Computed values

Crystal, Space group, Functional, Remark, Result
Nb2WMn, Fm-3m, revTPSS, -, volume of the unit cell (16 atoms) 246.4 Å³; volume per atom 15.40 Å³
BaPb3, "Pm-3m, #221", SCAN, -, cell volume 131.6 Å³; number of atoms in the cell 4; volume per atom 32.89 Å³
CaSF, "C2/m, #12", DFT (PBEsol), -, unit-cell volume 218.5 Å³; number of atoms in the cell 12
Na4Be4AsP3, "Imm2, #44", PET-MAD-S 1.6+D3(BJ) (machine-learned potential), -, volume of the conventional unit cell 404.0 Å³; number of formula units Z 2
PdNiGeSi, "Pmc21, #26", DFT (PBEsol), -, unit cell volume (Z = 2) 110.4 Å³
NbAg, Pm-3m, DFT (PBEsol), -, unit-cell volume 34.79 Å³; number of atoms in the cell 2; volume per atom 17.40 Å³
ordered Ta0.5Nb0.5Bi, "Pmm2, #25", hybrid DFT (HSE06), -, volume of the unit cell 179.8 Å³; number of atoms in the cell 8
CrVAs2O6, "P-31c, #163", r²SCAN+rVV10, -, unit-cell volume (Z = 2) 259.2 Å³; volume per atom 12.96 Å³
W4Pt4Ag3Au, I4mm, EAM (force field), -, conventional cell volume (Z = 2) 392.3 Å³
PtPbH6, "R-3m, #166", B1WC, -, cell volume (hexagonal axes) 233.2 Å³; number of formula units Z 3
zincblende BSb, -, DFT (PBEsol), -, unit cell volume 143.4 Å³; number of atoms in the cell 8
MgO, "P3m1, #156", DFT (PBEsol), -, unit cell volume (12 atoms) 143.2 Å³; volume per atom 11.93 Å³
ordered SnS0.5Se1.5, "P3m1, #156", PBE+D3(BJ), -, unit cell volume 141.7 Å³; number of atoms in the cell 6; volume per atom 23.61 Å³
Hg2SnSiAs4, Fmm2, PET-MAD-S 1.6 (machine-learned potential), -, volume of the unit cell 842.1 Å³; number of formula units Z 4
KScP2O7, "R3m, #160", DFT (r2SCAN), -, volume of the unit cell (hexagonal axes) 492.0 Å³; number of formula units Z 3; volume per atom 14.91 Å³
LaIr2, "Fd-3m, #227", optB86b-vdW, -, unit cell volume (Z = 8) 456.4 Å³; volume per atom 19.02 Å³
Si2GeSn, "R3m, #160", DFT (r2SCAN), -, volume of the conventional unit cell (hexagonal axes) 290.2 Å³; number of formula units Z 3
NaCl-type HfC, -, r²SCAN+rVV10, -, unit cell volume 99.28 Å³; number of atoms in the cell 8; volume per atom 12.41 Å³
zincblende TlP, -, DFT (r2SCAN), -, unit cell volume (Z = 4) 221.1 Å³
ordered Hg0.5Zn0.5Se, "Pna21, #33", DFT (r2SCAN), -, conventional cell volume (16 atoms) 414.0 Å³
HfSnO4, Cmmm, DFT (r2SCAN), -, cell volume V 148.3 Å³; number of formula units Z 2
Ta2MnOs, "P4/mmm, #123", DFT (PBEsol), -, unit cell volume (Z = 1) 59.27 Å³
Ti6Au4InPb, "I4/mmm, #139", DFT (r2SCAN), "doubtful: the cells may be in different spin or electronic states, so their differences needn't come from the stated change", cell volume 424.6 Å³; number of formula units Z 2
Ni2Mo2Si3Ge, "P4mm, #99", DFT (PBEsol), -, unit cell volume 102.5 Å³; number of formula units Z 1; volume per atom 12.82 Å³